Q: What does r²SCAN+SOC give for CsRbLiI3 in Cmcm?
A: The spin splitting ΔE<sub>VB</sub> is 0.00 meV, the k-linear spin-splitting coefficient of the valence band is 0.00 eV Å, the conduction band spin-splitting energy is 0.00 meV and the coefficient α of the linear-in-k spin splitting in the conduction band is 0.00 eV Å.

Task: estimate the r²SCAN+SOC result for CsCu2Sc3Se6 in C2/m.
Answer: spin splitting ΔE<sub>VB</sub> 0.00 meV, k-linear spin-splitting coefficient of the valence band 0.00 eV Å, conduction band spin-splitting energy 0.00 meV and coefficient α of the linear-in-k spin splitting in the conduction band 0.00 eV Å

Task: estimate the r²SCAN+SOC result for PbBAsS<sub>4</sub> in No. 4.
Answer: spin splitting ΔE<sub>VB</sub> 14 meV and conduction band spin-splitting energy 110 meV

Task: estimate the r²SCAN+SOC result for C19H13ClN2 in P-1.
Answer: spin splitting ΔE<sub>VB</sub> 0.00 meV, k-linear spin-splitting coefficient of the valence band 0.00 eV Å, conduction band spin-splitting energy 0.00 meV and coefficient α of the linear-in-k spin splitting in the conduction band 0.00 eV Å

Task: estimate the r²SCAN+SOC result for ordered Cs<sub>1.5</sub>Rb<sub>0.5</sub>ZnCl<sub>4</sub> in No. 164.
Answer: spin splitting ΔE<sub>VB</sub> 0.00 meV, k-linear spin-splitting coefficient of the valence band 0.00 eV Å, conduction band spin-splitting energy 0.00 meV and coefficient α of the linear-in-k spin splitting in the conduction band 0.00 eV Å

Q: What does r²SCAN+SOC give for Sr<sub>4</sub>OCl<sub>6</sub> in No. 186?
A: The spin splitting ΔE<sub>VB</sub> is 0.00 meV and the conduction band spin-splitting energy is 0.00 meV.

Q: What does r²SCAN+SOC give for NaAg2ScBr6 in R3?
A: The spin splitting ΔE<sub>VB</sub> is 15 meV and the conduction band spin-splitting energy is 0.00 meV.

Task: estimate the r²SCAN+SOC result for AuCu<sub>2</sub>CsS<sub>2</sub> in No. 12.
Answer: spin splitting ΔE<sub>VB</sub> 0.00 meV, k-linear spin-splitting coefficient of the valence band 0.00 eV Å, conduction band spin-splitting energy 0.00 meV and coefficient α of the linear-in-k spin splitting in the conduction band 0.00 eV Å

Q: What does r²SCAN+SOC give for BaInP in P3m1?
A: The spin splitting ΔE<sub>VB</sub> is 0.00 meV, the k-linear spin-splitting coefficient of the valence band is 0.08 eV Å, the conduction band spin-splitting energy is 4 meV and the coefficient α of the linear-in-k spin splitting in the conduction band is 0.14 eV Å.

Q: What does r²SCAN+SOC give for BiCa<sub>2</sub>K<sub>2</sub>P in No. 99?
A: The spin splitting ΔE<sub>VB</sub> is 0.00 meV, the conduction band spin-splitting energy is 0.00 meV and the coefficient α of the linear-in-k spin splitting in the conduction band is 0.23 eV Å.

Task: estimate the r²SCAN+SOC result for ZrPO<sub>4</sub> in No. 8.
Answer: spin splitting ΔE<sub>VB</sub> 1 meV, conduction band spin-splitting energy 3 meV and coefficient α of the linear-in-k spin splitting in the conduction band 0.08 eV Å

Task: estimate the r²SCAN+SOC result for double perovskite PtMgLa<sub>2</sub>O<sub>6</sub>.
Answer: spin splitting ΔE<sub>VB</sub> 0.00 meV, k-linear spin-splitting coefficient of the valence band 0.00 eV Å, conduction band spin-splitting energy 0.00 meV and coefficient α of the linear-in-k spin splitting in the conduction band 0.00 eV Å

Q: What does r²SCAN+SOC give for Y<sub>2</sub>BaGe<sub>3</sub>O<sub>10</sub> in No. 11?
A: The spin splitting ΔE<sub>VB</sub> is 0.00 meV, the k-linear spin-splitting coefficient of the valence band is 0.00 eV Å, the conduction band spin-splitting energy is 0.00 meV and the coefficient α of the linear-in-k spin splitting in the conduction band is 0.00 eV Å.

Q: What does r²SCAN+SOC give for Sr2SnO2Se2 in C2/m?
A: The spin splitting ΔE<sub>VB</sub> is 0.00 meV, the k-linear spin-splitting coefficient of the valence band is 0.00 eV Å, the conduction band spin-splitting energy is 0.00 meV and the coefficient α of the linear-in-k spin splitting in the conduction band is 0.00 eV Å.

Q: What does r²SCAN+SOC give for CdCaSi<sub>2</sub>O<sub>6</sub> in No. 2?
A: The spin splitting ΔE<sub>VB</sub> is 0.00 meV, the k-linear spin-splitting coefficient of the valence band is 0.00 eV Å, the conduction band spin-splitting energy is 0.00 meV and the coefficient α of the linear-in-k spin splitting in the conduction band is 0.00 eV Å.

Task: estimate the r²SCAN+SOC result for Rb2CaSi4O10 in P-1.
Answer: spin splitting ΔE<sub>VB</sub> 0.00 meV, k-linear spin-splitting coefficient of the valence band 0.00 eV Å, conduction band spin-splitting energy 0.00 meV and coefficient α of the linear-in-k spin splitting in the conduction band 0.00 eV Å

Q: What does r²SCAN+SOC give for C<sub>18</sub>H<sub>28</sub>FeN<sub>14</sub>O<sub>2</sub>Se<sub>2</sub> in No. 2?
A: The spin splitting ΔE<sub>VB</sub> is 0.00 meV, the k-linear spin-splitting coefficient of the valence band is 0.00 eV Å, the conduction band spin-splitting energy is 0.00 meV and the coefficient α of the linear-in-k spin splitting in the conduction band is 0.00 eV Å.

Q: What does r²SCAN+SOC give for ordered NaBa<sub>0.5</sub>Sr<sub>0.5</sub>Br<sub>3</sub> in No. 146?
A: The spin splitting ΔE<sub>VB</sub> is 0.00 meV and the conduction band spin-splitting energy is 0.00 meV.

Task: estimate the r²SCAN+SOC result for α-AgMgSb.
Answer: spin splitting ΔE<sub>VB</sub> 22 meV and conduction band spin-splitting energy 0.00 meV

Task: estimate the r²SCAN+SOC result for ScLi<sub>2</sub>RbCl<sub>6</sub> in No. 148.
Answer: spin splitting ΔE<sub>VB</sub> 0.00 meV, k-linear spin-splitting coefficient of the valence band 0.00 eV Å, conduction band spin-splitting energy 0.00 meV and coefficient α of the linear-in-k spin splitting in the conduction band 0.00 eV Å

Task: estimate the r²SCAN+SOC result for LaKTeSe in No. 160.
Answer: spin splitting ΔE<sub>VB</sub> 0.00 meV, conduction band spin-splitting energy 0.00 meV and coefficient α of the linear-in-k spin splitting in the conduction band 0.05 eV Å

Task: estimate the r²SCAN+SOC result for Tl5PS4Br2 in Amm2.
Answer: spin splitting ΔE<sub>VB</sub> 0.00 meV, conduction band spin-splitting energy 5 meV and coefficient α of the linear-in-k spin splitting in the conduction band 0.18 eV Å

Task: estimate the r²SCAN+SOC result for YLaTe<sub>3</sub> in No. 63.
Answer: spin splitting ΔE<sub>VB</sub> 0.00 meV, k-linear spin-splitting coefficient of the valence band 0.00 eV Å, conduction band spin-splitting energy 0.00 meV and coefficient α of the linear-in-k spin splitting in the conduction band 0.00 eV Å

Task: estimate the r²SCAN+SOC result for PaNa<sub>3</sub>O<sub>4</sub> in No. 65.
Answer: spin splitting ΔE<sub>VB</sub> 0.00 meV, k-linear spin-splitting coefficient of the valence band 0.00 eV Å, conduction band spin-splitting energy 0.00 meV and coefficient α of the linear-in-k spin splitting in the conduction band 0.00 eV Å